Simulation summary

| Crystal | Symmetry | Case | Method | Remark | Sommerfeld constant [mJ/(mol K²)] |
|---|---|---|---|---|---|
| cubic Mg1 Pd1 Zn1 Zr1 | F-43m | - | PBEsol+DMFT | - | 4.280 |
| Nb3TaMo4 | P4/mmm | - | PBEsol+DMFT | - | 11.520 |
| tetragonal Co1 Pt1 | P4/nmm | - | PBEsol+DMFT | - | 42.52 |
| Mo2IrNi | Pmmm | - | PBEsol+DMFT | - | 8.492 |
| hexagonal Ni3 Sb1 | P6_3/mmc | - | PBEsol+DMFT | - | 11.900 |
| trigonal Ca1 Mg1 Pd2 Si2 | P-3m1 | -0.5% uniaxial strain along [11-20] | PBEsol+DMFT | - | 5.832 |
| monoclinic C2 Cr3 N2 Ti5 | C2 | - | PBEsol+DMFT | - | 52.13 |
| cubic Ba1 Se3 V1 | Pm-3m | - | PBEsol+DMFT | - | 23.440 |
| ZrRuZnIn | F-43m | - | PBEsol+DMFT | - | 9.380 |
| Ir5Co4 | I4/mmm | (110) surface, 11.0 Å film | PBEsol+DMFT | not the ground state | 68.382 |
| TiCo2Al2 | R3m | (11-20) surface, 4.1 Å film | PBEsol+DMFT | doubtful: the cells may differ in a second way, such as a distortion that only some of them made, so their differences needn't come from the stated change | 49.530 |
| monoclinic Cr1 Ru2 (001) surface | C2/m | 12.0 Å film | PBEsol+DMFT | - | 18.663 |
| cubic Ni1 Sn2 | Fm-3m | - | PBEsol+DMFT | - | 3.210 |
| ScNiCoIn | F-43m | on the lattice of ScIrCoIn | PBEsol+DMFT | - | 19.844 |
| tetragonal Al1 Mo4 Ti5 | P4/mmm | - | PBEsol+DMFT | - | 37.94 |
| tetragonal Ge3 V1 W4 | I4/mcm | - | PBEsol+DMFT | - | 10.712 |
| rhombohedral In3 V1 Zr2 | R-3m | on the lattice of Zr2VAl3 | PBEsol+DMFT | - | 25.248 |
| Cr6InP | Pm-3 | - | PBEsol+DMFT | - | 15.392 |
| MgFe6Ge4 | R-3m | (0001) surface, 6.5 Å film | PBEsol+DMFT | - | 306.6 |
| Cu3Au-type TiIr3 | - | +2% biaxial strain in the (111) plane | PBEsol+DMFT | - | 7.148 |
| ScCo2Al | Fm-3m | on the lattice of ScCo2Sn | PBEsol+DMFT | - | 1.884 |
| rhombohedral S3 V2 | R-3c | at 2 GPa | PBEsol+DMFT | - | 6.030 |
| hexagonal Mo1 Ni1 Ru1 | P-6m2 | on the lattice of MoNiCu | PBEsol+DMFT | - | 14.748 |
| orthorhombic Cr2 N1 | Pbcn | - | PBEsol+DMFT | - | 14.733 |
| tetragonal La1 P2 Rh2 (100) surface | P4/nmm | 6.2 Å film | PBEsol+DMFT | - | 6.415 |
| monoclinic Se4 Sn1 V1 | C2/m | - | PBEsol+DMFT | - | 22.140 |
| orthorhombic Cu4 Ni3 Ru1 | Cmm2 | - | PBEsol+DMFT | - | 43.320 |
| hexagonal N3 Ti1 W1 Zr1 | P-6 | - | PBEsol+DMFT | - | 7.722 |
| tetragonal C1 N2 Nb4 | I-4m2 | - | PBEsol+DMFT | - | 8.526 |
| NiCo2 | Fd-3m | on the lattice of RhCo2 | PBEsol+DMFT | - | 109.29 |
| Ti8C2N | C2/m | (001) surface, 13.4 Å film | PBEsol+DMFT | - | 27.73 |
| cubic Fe4 Re1 V1 | F-43m | +1% biaxial strain in the (001) plane | PBEsol+DMFT | - | 56.922 |